DFT results

1. AgAlTeS (Cc), hole-type charge carriers: HSE06 with spin–orbit coupling peak relaxation-time-normalized power factor at 300 K 18 ×10¹⁰ W/(m K² s), peak relaxation-time-normalized power factor at 600 K 29 ×10¹⁰ W/(m K² s), peak relaxation-time-normalized power factor at 900 K 32 ×10¹⁰ W/(m K² s)
2. BaCaMgBi2 (Cmc21), holes: HSE06 with spin–orbit coupling highest power factor normalised by the relaxation time at 300 K with a Seebeck coefficient of magnitude no less than 100 microvolts per K 1.7 ×10¹⁰ W/(m K² s), highest power factor normalised by the relaxation time at 600 K with a Seebeck coefficient of magnitude no less than 100 microvolts per K 5.5 ×10¹⁰ W/(m K² s), highest power factor normalised by the relaxation time at 900 K with a Seebeck coefficient of magnitude no less than 100 microvolts per K 13 ×10¹⁰ W/(m K² s)
3. NaNbS2 (P63/mmc), hole-type charge carriers: HSE06 with spin–orbit coupling peak relaxation-time-normalized power factor at 600 K 21 ×10¹⁰ W/(m K² s), peak relaxation-time-normalized power factor at 900 K 39 ×10¹⁰ W/(m K² s)
4. In2TeSe2 (I41md), n-type carriers: HSE06 with spin–orbit coupling highest power factor normalised by the relaxation time at 300 K with a Seebeck coefficient of magnitude no less than 100 microvolts per K 1.8 ×10¹⁰ W/(m K² s), highest power factor normalised by the relaxation time at 600 K with a Seebeck coefficient of magnitude no less than 100 microvolts per K 4.9 ×10¹⁰ W/(m K² s), highest power factor normalised by the relaxation time at 900 K with a Seebeck coefficient of magnitude no less than 100 microvolts per K 20 ×10¹⁰ W/(m K² s)
5. GaAlSb2 (P-4m2), electrons: r2SCAN with spin–orbit coupling (remark: The undoped crystal's own electrons and holes change the coefficient by 10 μV/K or more up to 10¹⁸ per cm³ at 900 K, and the second set's often at heavier doping and lower temperature too. Those values hang on the gap, and on giving electrons and holes the same relaxation time. r2SCAN usually makes a gap too narrow. HSE06 gives these bands a gap of 0.86 eV) highest power factor normalised by the relaxation time at 300 K with a Seebeck coefficient of magnitude no less than 100 microvolts per K 3.4 ×10¹⁰ W/(m K² s), highest power factor normalised by the relaxation time at 600 K with a Seebeck coefficient of magnitude no less than 100 microvolts per K 16 ×10¹⁰ W/(m K² s), highest power factor normalised by the relaxation time at 900 K with a Seebeck coefficient of magnitude no less than 100 microvolts per K 60 ×10¹⁰ W/(m K² s)
6. ErAgGe (P-62m), hole-type charge carriers: HSE peak relaxation-time-normalized power factor at 300 K 4.5 ×10¹⁰ W/(m K² s), peak relaxation-time-normalized power factor at 600 K 12 ×10¹⁰ W/(m K² s), peak relaxation-time-normalized power factor at 900 K 19 ×10¹⁰ W/(m K² s)
7. Ba3SiS5 (I4/mcm), n-type carriers: HSE06 with spin–orbit coupling peak relaxation-time-normalized power factor at 300 K 8.4 ×10¹⁰ W/(m K² s), peak relaxation-time-normalized power factor at 600 K 22 ×10¹⁰ W/(m K² s), peak relaxation-time-normalized power factor at 900 K 33 ×10¹⁰ W/(m K² s)
8. PdSe6Br2 (P-1), holes: HSE06 with spin–orbit coupling peak relaxation-time-normalized power factor at 300 K 5.7 ×10¹⁰ W/(m K² s), peak relaxation-time-normalized power factor at 600 K 15 ×10¹⁰ W/(m K² s), peak relaxation-time-normalized power factor at 900 K 22 ×10¹⁰ W/(m K² s)
9. SrYAgTe2Se (Cmcm), hole-type charge carriers: HSE06 with spin–orbit coupling peak relaxation-time-normalized power factor at 300 K 5.0 ×10¹⁰ W/(m K² s), peak relaxation-time-normalized power factor at 600 K 14 ×10¹⁰ W/(m K² s), peak relaxation-time-normalized power factor at 900 K 24 ×10¹⁰ W/(m K² s)
10. Li3PS4 (Pmn21), electrons: HSE06 with spin–orbit coupling peak relaxation-time-normalized power factor at 300 K 15 ×10¹⁰ W/(m K² s), peak relaxation-time-normalized power factor at 600 K 31 ×10¹⁰ W/(m K² s), peak relaxation-time-normalized power factor at 900 K 42 ×10¹⁰ W/(m K² s)
11. ScRh3C (Pm-3m), electrons: r2SCAN with spin–orbit coupling (remark: The undoped crystal's own electrons and holes change the coefficient by 10 μV/K or more up to 10²¹ per cm³ at 300 K, up to 10²¹ at 600 K and up to 10²¹ at 900 K, and the second set's often at heavier doping and lower temperature too. Those values, of which some even have their sign reversed, hang on the overlap, and on giving electrons and holes the same relaxation time. r2SCAN can close a real gap. HSE06 gives these bands no gap) peak relaxation-time-normalized power factor at 300 K 4.2 ×10¹⁰ W/(m K² s), peak relaxation-time-normalized power factor at 600 K 14 ×10¹⁰ W/(m K² s), peak relaxation-time-normalized power factor at 900 K 16 ×10¹⁰ W/(m K² s)
12. KZn2(BO3)Cl2 (R32), n-type carriers: HSE06 with spin–orbit coupling peak relaxation-time-normalized power factor at 300 K 2.9 ×10¹⁰ W/(m K² s), peak relaxation-time-normalized power factor at 600 K 8.0 ×10¹⁰ W/(m K² s), peak relaxation-time-normalized power factor at 900 K 14 ×10¹⁰ W/(m K² s)
13. NaEr(PO4)F (C2/m), hole-type charge carriers: HSE (remark: The holes are so heavy that they may hop rather than move in bands, which the calculation assumes) peak relaxation-time-normalized power factor at 300 K 18 ×10¹⁰ W/(m K² s), peak relaxation-time-normalized power factor at 600 K 19 ×10¹⁰ W/(m K² s), peak relaxation-time-normalized power factor at 900 K 19 ×10¹⁰ W/(m K² s)
14. In(NH3)(NH2)F2 (P21/c), hole-type charge carriers: r2SCAN with spin–orbit coupling peak relaxation-time-normalized power factor at 300 K 11 ×10¹⁰ W/(m K² s), peak relaxation-time-normalized power factor at 600 K 15 ×10¹⁰ W/(m K² s), peak relaxation-time-normalized power factor at 900 K 15 ×10¹⁰ W/(m K² s)
15. CaCuSb (P63/mmc), hole-type charge carriers: HSE06 with spin–orbit coupling peak relaxation-time-normalized power factor at 300 K 2.1 ×10¹⁰ W/(m K² s), peak relaxation-time-normalized power factor at 600 K 7.8 ×10¹⁰ W/(m K² s), peak relaxation-time-normalized power factor at 900 K 16 ×10¹⁰ W/(m K² s)
16. ordered Sr0.5Ca0.5O (P4/mmm), n-type carriers: r2SCAN with spin–orbit coupling peak relaxation-time-normalized power factor at 300 K 11 ×10¹⁰ W/(m K² s), peak relaxation-time-normalized power factor at 600 K 31 ×10¹⁰ W/(m K² s), peak relaxation-time-normalized power factor at 900 K 56 ×10¹⁰ W/(m K² s)
17. CdInPSe (R3m), electrons: r2SCAN with spin–orbit coupling peak relaxation-time-normalized power factor at 300 K 1.1 ×10¹⁰ W/(m K² s), peak relaxation-time-normalized power factor at 600 K 3.0 ×10¹⁰ W/(m K² s), peak relaxation-time-normalized power factor at 900 K 5.5 ×10¹⁰ W/(m K² s)
18. La2NCl3 (Ibam), n-type carriers: r2SCAN with spin–orbit coupling peak relaxation-time-normalized power factor at 300 K 12 ×10¹⁰ W/(m K² s), peak relaxation-time-normalized power factor at 600 K 21 ×10¹⁰ W/(m K² s), peak relaxation-time-normalized power factor at 900 K 22 ×10¹⁰ W/(m K² s)
19. BaGe6N8 (Imm2), hole-type charge carriers: HSE06 with spin–orbit coupling peak relaxation-time-normalized power factor at 300 K 19 ×10¹⁰ W/(m K² s), peak relaxation-time-normalized power factor at 600 K 31 ×10¹⁰ W/(m K² s), peak relaxation-time-normalized power factor at 900 K 36 ×10¹⁰ W/(m K² s)
20. arsenic triselenide (C2/m), n-type carriers: HSE06 with spin–orbit coupling peak relaxation-time-normalized power factor at 300 K 9.1 ×10¹⁰ W/(m K² s), peak relaxation-time-normalized power factor at 600 K 22 ×10¹⁰ W/(m K² s), peak relaxation-time-normalized power factor at 900 K 44 ×10¹⁰ W/(m K² s)
21. C8H8Cl2N4Zn (Ccce), n-type carriers: r2SCAN with spin–orbit coupling peak relaxation-time-normalized power factor at 300 K 8.1 ×10¹⁰ W/(m K² s), peak relaxation-time-normalized power factor at 600 K 12 ×10¹⁰ W/(m K² s), peak relaxation-time-normalized power factor at 900 K 12 ×10¹⁰ W/(m K² s)
22. lanthanum vanadate (P21/c), n-type carriers: r2SCAN with spin–orbit coupling (remark: The electrons are so heavy that they may hop rather than move in bands, which the calculation assumes) peak relaxation-time-normalized power factor at 300 K 11 ×10¹⁰ W/(m K² s), peak relaxation-time-normalized power factor at 600 K 12 ×10¹⁰ W/(m K² s), peak relaxation-time-normalized power factor at 900 K 11 ×10¹⁰ W/(m K² s)
23. tetragonal barium carbide, n-type carriers: HSE06 with spin–orbit coupling peak relaxation-time-normalized power factor at 300 K 7.3 ×10¹⁰ W/(m K² s), peak relaxation-time-normalized power factor at 600 K 20 ×10¹⁰ W/(m K² s), peak relaxation-time-normalized power factor at 900 K 37 ×10¹⁰ W/(m K² s)
24. Cu2HgGeTe2S2 (Fmm2), hole-type charge carriers: r2SCAN with spin–orbit coupling (remark: The undoped crystal's own electrons and holes change the coefficient by 10 μV/K or more up to 10²⁰ per cm³ at 300 K, up to 10²⁰ at 600 K and up to 10²¹ at 900 K, and the second set's often at heavier doping and lower temperature too. Those values, of which some even have their sign reversed, hang on the overlap, and on giving electrons and holes the same relaxation time. r2SCAN can close a real gap. HSE06 gives these bands a gap of 0.40 eV) peak relaxation-time-normalized power factor at 300 K 18 ×10¹⁰ W/(m K² s), peak relaxation-time-normalized power factor at 600 K 41 ×10¹⁰ W/(m K² s), peak relaxation-time-normalized power factor at 900 K 56 ×10¹⁰ W/(m K² s)
25. PdSe2O5 (C2/c), hole-type charge carriers: HSE06 with spin–orbit coupling peak relaxation-time-normalized power factor at 300 K 18 ×10¹⁰ W/(m K² s), peak relaxation-time-normalized power factor at 600 K 24 ×10¹⁰ W/(m K² s), peak relaxation-time-normalized power factor at 900 K 25 ×10¹⁰ W/(m K² s)
26. Sr3BiAs (Pmmn), hole-type charge carriers: r2SCAN with spin–orbit coupling (remark: The undoped crystal's own electrons and holes change the coefficient by 10 μV/K or more up to 10¹⁹ per cm³ at 900 K, and the second set's often at heavier doping and lower temperature too. Those values hang on the gap, and on giving electrons and holes the same relaxation time. r2SCAN usually makes a gap too narrow. HSE06 gives these bands a gap of 0.89 eV) peak relaxation-time-normalized power factor at 300 K 4.1 ×10¹⁰ W/(m K² s), peak relaxation-time-normalized power factor at 600 K 9.5 ×10¹⁰ W/(m K² s), peak relaxation-time-normalized power factor at 900 K 15 ×10¹⁰ W/(m K² s)
27. Cs2Li2TiO4 (P-1), n-type carriers: r2SCAN with spin–orbit coupling peak relaxation-time-normalized power factor at 300 K 3.4 ×10¹⁰ W/(m K² s), peak relaxation-time-normalized power factor at 600 K 8.1 ×10¹⁰ W/(m K² s), peak relaxation-time-normalized power factor at 900 K 12 ×10¹⁰ W/(m K² s)
28. CuIn3P2Te2 (P-4m2), hole-type charge carriers: r2SCAN with spin–orbit coupling (remark: The undoped crystal's own electrons and holes change the coefficient by 10 μV/K or more up to 10¹⁹ per cm³ at 600 K and up to 10¹⁹ at 900 K, and the second set's often at heavier doping and lower temperature too. Those values, of which some even have their sign reversed, hang on the gap, and on giving electrons and holes the same relaxation time. r2SCAN usually makes a gap too narrow. HSE06 gives these bands a gap of 0.66 eV) highest power factor normalised by the relaxation time at 300 K with a Seebeck coefficient of magnitude no less than 100 microvolts per K 6.7 ×10¹⁰ W/(m K² s)
29. YScIn2O6 (R3), hole-type charge carriers: r2SCAN with spin–orbit coupling peak relaxation-time-normalized power factor at 300 K 30 ×10¹⁰ W/(m K² s), peak relaxation-time-normalized power factor at 600 K 34 ×10¹⁰ W/(m K² s), peak relaxation-time-normalized power factor at 900 K 34 ×10¹⁰ W/(m K² s)
30. CsAu3S2 (P-3m1), n-type carriers: HSE06 with spin–orbit coupling peak relaxation-time-normalized power factor at 300 K 17 ×10¹⁰ W/(m K² s), peak relaxation-time-normalized power factor at 600 K 51 ×10¹⁰ W/(m K² s), peak relaxation-time-normalized power factor at 900 K 82 ×10¹⁰ W/(m K² s)
31. BaAsF (Cmcm), hole-type charge carriers: r2SCAN with spin–orbit coupling (remark: The undoped crystal's own electrons and holes change the coefficient by 10 μV/K or more up to 10²⁰ per cm³ at 300 K, up to 10²¹ at 600 K and up to 10²¹ at 900 K, and the second set's often at heavier doping and lower temperature too. Those values, of which some even have their sign reversed, hang on the overlap, and on giving electrons and holes the same relaxation time. r2SCAN can close a real gap. HSE06 gives these bands no gap) peak relaxation-time-normalized power factor at 300 K 0.67 ×10¹⁰ W/(m K² s), peak relaxation-time-normalized power factor at 600 K 0.0024 ×10¹⁰ W/(m K² s), peak relaxation-time-normalized power factor at 900 K 0.011 ×10¹⁰ W/(m K² s)
32. Rb2(N3)I (P4/mbm), hole-type charge carriers: r2SCAN with spin–orbit coupling peak relaxation-time-normalized power factor at 300 K 29 ×10¹⁰ W/(m K² s), peak relaxation-time-normalized power factor at 600 K 44 ×10¹⁰ W/(m K² s), peak relaxation-time-normalized power factor at 900 K 46 ×10¹⁰ W/(m K² s)